Simulation summary

Formula; Space group; Theory; Transverse speed of sound in a polycrystal [km/s]; Elastic Debye temperature [K]
Bi1 Cs1 Ge1 I6; No. 163; MACE-MPA-0 (machine-learned potential); 0.870; 77.29
ordered Al0.5In0.5N; No. 26; PBEsol; 3.797; 540.0
Be1 S1 Te1 Zn1; No. 6; PBEsol; 2.782; 336.9
K1 La1 Rb1 S4 Y1; No. 10; HISS; 2.749; 298.0
RuB; Immm; HSE06; 4.337; 666.2
La1 Se3 Y1; No. 62; PBEsol; 2.033; 225.0
Sc4Al2As5Se; P1; PBEsol; 2.972; 366.2
Ga7P5As2; R3m; PBEsol; 3.326; 399.3